Cd5SSeTe3 in R3m, No. 160
functional: Stillinger-Weber (force field)
volume of the conventional unit cell (hexagonal axes): 921.7 Å³
number of formula units Z: 3

In4Al2B2Sb3As5 in P1
functional: PET-OMAD-S+D3(BJ) (machine-learned potential)
volume of the conventional unit cell: 383.0 Å³
number of formula units Z: 1

F$_{12}$Fe$_{3}$K$_{4}$Mg in Cmmm
functional: PBE+U
volume of the conventional unit cell: 574.8 Å³
number of atoms in the cell: 40
volume per atom: 14.37 Å³

CaIrO3-type magnesium metasilicate
functional: r²SCAN
volume of the conventional unit cell: 162.1 Å³
number of atoms in the cell: 20

MgN$_{2}$ in I4/mmm
functional: RPBE
volume of the conventional unit cell: 63.21 Å³
number of formula units Z: 2
volume per atom: 10.54 Å³

S$_{2}$SeY$_{2}$ in C2/c
functional: r²SCAN+rVV10
volume of the conventional unit cell (Z = 4): 524.4 Å³
volume per atom: 26.22 Å³

GaLiY in C2/m
functional: SevenNet-0 (machine-learned potential)
remark: doubtful: it relaxed to a cell whose proportions differ from the given one's by over 8%
volume of the conventional unit cell (12 atoms): 250.9 Å³

K$_{3}$P$_{2}$SbSr$_{3}$ in P$\bar{6}$2m
functional: PET-OMAD-S (machine-learned potential)
volume of the conventional unit cell: 286.4 Å³
number of atoms in the cell: 9

Tm2Sc3S5 in R-3m
functional: PBE
volume of the conventional unit cell (hexagonal axes): 560.4 Å³
number of atoms in the cell: 30

Ga$_{6}$P$_{5}$Sb in P3m1
functional: MS-B86bl
volume of the conventional unit cell: 261.7 Å³
number of formula units Z: 1

melilite-type strontium magnesium disilicate
functional: BLYP
volume of the conventional unit cell (Z = 2): 349.7 Å³

Ga2O3 in Pnma
functional: PBEsol
volume of the conventional unit cell: 236.2 Å³
number of formula units Z: 4

NbPtTa in Fmmm
functional: r²SCAN
volume of the conventional unit cell: 423.5 Å³
number of atoms in the cell: 24
volume per atom: 17.64 Å³

Br$_{5}$Cs$_{2}$MoO in I4mm
functional: AM05
volume of the conventional unit cell: 621.4 Å³
number of formula units Z: 2

BaIn$_{2}$PtRh in P4/nmm
functional: PET-OMat-S (machine-learned potential)
volume of the conventional unit cell (10 atoms): 248.2 Å³

Sr2CoVO6 in Fm-3m
functional: r²SCAN+U
volume of the conventional unit cell: 436.0 Å³
number of atoms in the cell: 40
volume per atom: 10.90 Å³

CuFe$_{4}$LiO$_{8}$ in P4$_{3}$2$_{1}$2
functional: r²SCAN+U
volume of the conventional unit cell (Z = 4): 571.2 Å³

AlIn$_{5}$P$_{6}$ in P3m1
functional: PBE
volume of the conventional unit cell (12 atoms): 305.2 Å³

MgNbPt$_{2}$ in Cmmm
functional: PBEsol
volume of the conventional unit cell: 125.0 Å³
number of formula units Z: 2

Ga3Al2SbAs4 in Cm
functional: r²SCAN
volume of the conventional unit cell: 478.6 Å³
number of formula units Z: 2
volume per atom: 23.93 Å³

willemite-II silicon nitride
functional: AM05
volume of the conventional unit cell (28 atoms): 270.6 Å³
volume per atom: 9.663 Å³

As$_{4}$I$_{3}$P$_{3}$ in Cm
functional: PBE+D3(BJ)
volume of the conventional unit cell (20 atoms): 525.7 Å³

C10H11CdNO8 in P-1
functional: r²SCAN+rVV10
volume of the conventional unit cell: 569.8 Å³
number of atoms in the cell: 62

Pd$_{2}$Si$_{3}$ in P6$_{3}$/mmc
functional: PBEsol
volume of the conventional unit cell (10 atoms): 155.6 Å³